compound, space group, theory, result
PdIn, R-3m, SevenNet-0 (machine-learned potential), "unit cell volume (hexagonal axes, 6 atoms) 113.2 Å³"
LiAlZr2S6, #162, r2SCAN+rVV10, unit cell volume (10 atoms) 207.9 Å³
Tb3OsCl3, #11, r2SCAN+rVV10, unit cell volume 374.9 Å³; number of formula units Z 2; volume per atom 26.78 Å³
Ta2NbW3, #6, DFT (PBE), unit cell volume (Z = 1) 102.0 Å³; volume per atom 17.00 Å³
Be5STe4, #160, DFT (PBEsol), unit cell volume (hexagonal axes) 612.4 Å³; number of formula units Z 3; volume per atom 20.41 Å³
ScNbCo4, F-43m, DFT (PBEsol), unit cell volume 298.8 Å³; number of formula units Z 4
Mn2Pd2Au5, #9, DFT (r2SCAN), unit cell volume (Z = 4) 589.7 Å³
W3ZrS4Te4, #156, r2SCAN+D3(BJ), unit cell volume 266.6 Å³; number of atoms in the cell 12
SbO2F, #9, DFT (LDA), unit cell volume (16 atoms) 192.8 Å³
tin, #139, DFT (PBEsol), unit cell volume 313.2 Å³; number of atoms in the cell 8
NiZnO2, #1, DFT (PBE), unit cell volume (8 atoms) 92.24 Å³
YRhOsS5, #2, r2SCAN+rVV10, unit cell volume 1359 Å³; number of atoms in the cell 80
Pt6CdAl, #123, PET-OMat-S (machine-learned potential), unit cell volume 126.1 Å³; number of formula units Z 1
Ag5In3, P-3m1, PET-OMat-S (machine-learned potential), unit cell volume (8 atoms) 169.5 Å³
In3Ga2P3As2, #44, SevenNet-l3i5 (machine-learned potential), unit cell volume 505.7 Å³; number of formula units Z 2
RbK3S2, #115, hybrid DFT (HSE06), unit cell volume 212.8 Å³; number of atoms in the cell 6